First-principles data

PBE+U gives orthorhombic perovskite NaNiF3 a cell volume V of 235.4 Å³ and a number of atoms in the cell of 20.
r²SCAN predicts that Li2MgSb [P4/mmm] has a cell volume V (4 atoms) of 78.04 Å³.
HSE06 predicts that BeAg2TiS4 [I-42m] has a cell volume V (Z = 2) of 325.1 Å³.
GGA-PBEsol predicts that AgAuNiIn [P3m1] has a cell volume V of 65.86 Å³ and a number of atoms in the cell of 4.
r2SCAN+U gives Rb3PuO4 [P2/c] a cell volume V of 318.7 Å³ and a number of atoms in the cell of 16.
r²SCAN predicts that SrCuZrS3 [Cmcm] has a cell volume V of 484.3 Å³, a number of atoms in the cell of 24 and a volume per atom of 20.18 Å³.
r2SCAN+rVV10 predicts that Y3Sb2Se [Immm] has a cell volume V (Z = 2) of 331.4 Å³.
r2SCAN+D4 predicts that CaThI2Br4 [C2] has a cell volume V of 629.0 Å³ and a number of atoms in the cell of 16.